In experiments on Cr3Ir (Pm-3n), the Debye temperature is 449 K (A15). With vdW-DF2, we obtain for Cr3Ir (Pm-3n) a compressional wave velocity vp of 5.27 km s⁻¹, a shear-wave speed of 2.81 km s⁻¹ and a Debye temp. of 389 K.
Calculations on amorphous Si53B22Ca18Y7 oxynitride with 30% N with r2SCAN+rVV10 (remark: a learned potential made the glass) yield a P-wave velocity VP of 6.49 km s⁻¹ and a shear wave speed of 3.51 km s⁻¹.